{"formula": "CrRu2Ir", "sg": "P4/mmm", "xc": "r2SCAN", "states at the Fermi level per eV per atom of its element (Cr 3d)": 1.11, "states at the Fermi level per eV per atom of its element (Ru 4d)": 1.17, "states at the Fermi level per eV per atom of its element (Ir 5d)": 0.66}
{"formula": "ordered Hf0.25Ti0.75C", "sg": "Pm-3m, #221", "xc": "r2SCAN", "states at the Fermi level per eV per atom of its element (Hf 5d)": 0.061, "states at the Fermi level per eV per atom of its element (Ti 3d)": 0.12, "states at the Fermi level per eV per atom of its element (C 2p)": 0.12}
{"formula": "LaY15Sc4", "sg": "P4/mmm, #123", "xc": "r2SCAN", "states at the Fermi level per eV per atom of its element (La 5d)": 0.68, "states at the Fermi level per eV per atom of its element (La 4f)": 0.10, "states at the Fermi level per eV per atom of its element (Y 4d)": 0.79, "states at the Fermi level per eV per atom of its element (Sc 3d)": 0.90}
{"formula": "La3Cu4P4O2", "sg": "I4/mmm, #139", "xc": "r2SCAN", "states at the Fermi level per eV per atom of its element (La 5d)": 0.13, "states at the Fermi level per eV per atom of its element (La 4f)": 0.074, "states at the Fermi level per eV per atom of its element (Cu 3d)": 0.19, "states at the Fermi level per eV per atom of its element (P 3p)": 0.44, "states at the Fermi level per eV per atom of its element (O 2p)": 0.035}
{"formula": "NiPdGaAl", "sg": "P4mm, #99", "xc": "r2SCAN", "states at the Fermi level per eV per atom of its element (Ni 3d)": 0.44, "states at the Fermi level per eV per atom of its element (Pd 4d)": 0.21, "states at the Fermi level per eV per atom of its element (Ga 4s)": 0.057, "states at the Fermi level per eV per atom of its element (Ga 4p)": 0.26, "states at the Fermi level per eV per atom of its element (Al 3p)": 0.24}
{"formula": "Sc3RhZn", "sg": "Cmcm, #63", "xc": "r2SCAN", "states at the Fermi level per eV per atom of its element (Sc 3d)": 0.75, "states at the Fermi level per eV per atom of its element (Rh 4d)": 0.35, "states at the Fermi level per eV per atom of its element (Zn 3d)": 0.014}
{"formula": "YNi4Zn8", "sg": "I4/mmm", "xc": "r2SCAN", "states at the Fermi level per eV per atom of its element (Y 4d)": 1.24, "states at the Fermi level per eV per atom of its element (Ni 3d)": 0.58, "states at the Fermi level per eV per atom of its element (Zn 3d)": 0.014}
{"formula": "NpSb2", "sg": "Cmce, #64", "xc": "r²SCAN+rVV10", "states at the Fermi level per eV per atom of its element (Np 6d)": 0.13, "states at the Fermi level per eV per atom of its element (Np 5f)": 0.34, "states at the Fermi level per eV per atom of its element (Sb 5s)": 0.013, "states at the Fermi level per eV per atom of its element (Sb 5p)": 0.16}
{"formula": "CrFe14Ga", "sg": "Cmmm", "xc": "r2SCAN", "states at the Fermi level per eV per atom of its element (Cr 3d)": 0.69, "states at the Fermi level per eV per atom of its element (Fe 3d)": 0.49, "states at the Fermi level per eV per atom of its element (Ga 4s)": 0.027, "states at the Fermi level per eV per atom of its element (Ga 4p)": 0.23}
{"formula": "SrCa2Ga6", "sg": "P6/mmm, #191", "xc": "r2SCAN", "states at the Fermi level per eV per atom of its element (Sr 4d)": 0.43, "states at the Fermi level per eV per atom of its element (Ca 3d)": 0.36, "states at the Fermi level per eV per atom of its element (Ga 4s)": 0.006, "states at the Fermi level per eV per atom of its element (Ga 4p)": 0.39}
{"formula": "Mg14ZnSb", "sg": "Amm2, #38", "xc": "r2SCAN", "states at the Fermi level per eV per atom of its element (Zn 3d)": 0.005, "states at the Fermi level per eV per atom of its element (Sb 5s)": 0.019, "states at the Fermi level per eV per atom of its element (Sb 5p)": 0.35}
{"formula": "Ce5SmN6", "sg": "C2/m, #12", "xc": "r2SCAN", "states at the Fermi level per eV per atom of its element (Ce 5d)": 0.29, "states at the Fermi level per eV per atom of its element (Ce 4f)": 1.69, "states at the Fermi level per eV per atom of its element (Sm 5d)": 0.31, "states at the Fermi level per eV per atom of its element (N 2p)": 0.032}